DFT results

r2SCAN+rVV10 run on AuSbTe (space group P3m1) finished: colour CIELAB (L*) = 93, colour CIELAB (a*) = 0.00, colour CIELAB (b*) = 1, colour CIELAB (C*) = 1
r2SCAN+rVV10 run on Sb4Se3 (space group R-3m), Sb-121 Moessbauer spectrometry finished: mean isomer shift against InSb = -4.97 mm/s
DFT-PBEsol run on K2MoBr5I (space group I4mm) finished: energy of formation = -1.19 eV per atom
DFT-r2SCAN run on ScTiAu6 (space group Pmm2) finished: states at the Fermi level per eV per atom of its element (Sc 3d) = 0.45, states at the Fermi level per eV per atom of its element (Ti 3d) = 0.98, states at the Fermi level per eV per atom of its element (Au 5d) = 0.058
r2SCAN+rVV10 run on C10H18N2O7Zn (space group P-1) finished: gap slope with pressure = -68.6 meV/GPa, computed gap slope with log volume = 1.31 eV, computed least direct gap slope with log volume = 1.22 eV, hydrostatic bulk modulus = 19.1 GPa
DFT-r2SCAN run on Cs2Pb2Si2O7 (space group P-3m1) finished: nearest neighbours (Si–O) = 1.63 Å, nearest neighbours (Pb–O) = 2.21 Å, nearest neighbours (Cs–O) = 3.15 Å
DFT-r2SCAN run on Cs2Pt(CN)4Cl2 (space group C2/c) finished: electron density of states mass = 3.3 m_e, effective density of conduction states at 300 K = 1.5e+20 per cm³, distance to the next conduction band = 0.01 eV, hole mass = 8.9 m_e, hole density of states mass = 10 m_e, effective density of valence states at 300 K = 8e+20 per cm³
r2SCAN+U run on Ni2HfGeO6 (space group R3) finished: rms displacement along one axis at 0 K (Ni) = 0.038 Å, rms displacement along one axis at 0 K (Hf) = 0.027 Å, rms displacement along one axis at 0 K (Ge) = 0.032 Å, rms displacement along one axis at 0 K (O) = 0.051 Å
r2SCAN with HSE06 band edges run on Cu2MgSiS4 (space group I-42m), vacant S site (Va_S) finished: transition level above valence band (+2/0) = 0.58 eV, transition level below conduction band (+2/0) = 2.39 eV, transition level above valence band (0/-1) = 2.38 eV, transition level below conduction band (0/-1) = 0.59 eV, transition level above valence band (-1/-2) = 2.55 eV, transition level below conduction band (-1/-2) = 0.42 eV
r2SCAN+rVV10 run on film of R-3m KLaTe2 (10-11) on R3c LiNbO3 (11-20) finished: work of separation = 0.86 J/m², shortest distance across = 2.29 Å, interface dipole = -0.63 eV
DFT (LDA) run on ScInSb2Se6 (space group Pm) finished: volume = 25.2 Å³ per atom
DFT-PBEsol run on SnC2Sb3 (space group P3m1) finished: energy of formation = 0.04 eV per atom
DFT-r2SCAN run on La2NiRu2 (space group Immm) finished: resistivity times mean free path along worst axis = 28.9 ×10⁻¹⁶ Ω m²
DFT-r2SCAN run on Ba2IrAgZn6 (space group Fm-3m) finished: unscreened plasma energy of free electrons = 2.19 eV, lowest plasmon = 10.70 eV, sunlight absorbed by an opaque piece = 54 %, daylight through a 10 nm film = 29 %, mean interband ε2 from 800 to 2500 nm = 16
DFT-r2SCAN run on TlAgHgF6 (space group P42nm) finished: computed band gap with spin-orbit coupling = 0.00 eV
DFT-r2SCAN run on ScTiN2 (space group I41/amd) finished: volume = 10.3 Å³ per atom